Computed values

Formula, Space group, Case, Method, Remark, Result
hexagonal Cu1 Pt1 Sr2, "P63/mmc, hexagonal", "(0001) biaxial strain, ε = +3%", DFT-HSE06, -, average DOS within approximately ±0.2 eV of the Fermi level 0.610 states/eV per atom; elastic strain energy 14.38 meV atom⁻¹; average of the two in-plane principal stresses (tension taken as positive) 2.348 GPa
orthorhombic Co1 Pt1 Si2, "Pmn21, orthorhombic", -, v2-sregTM, -, average DOS within approximately ±0.2 eV of the Fermi level 0.184 states/eV per atom
orthorhombic Co2 Gd2 Mn1, "Immm, orthorhombic", -, DFT-r2SCAN, not the ground state, average DOS within approximately ±0.2 eV of the Fermi level 0.849 states/eV per atom; electron spin polarization in an energy window around E_F -26.02 %; Hill-averaged shear modulus G_H 17.97 GPa; VRH-averaged elastic modulus E 49.82 GPa; largest atomic spin magnetic moment 6.997 Bohr magnetons; isotropic Poisson ratio (VRH) 0.386
PtGe3Ni2Si3, Amm2, at 4 GPa, DFT-PBEsol, doubtful, average DOS within approximately ±0.2 eV of the Fermi level 0.379 states/eV per atom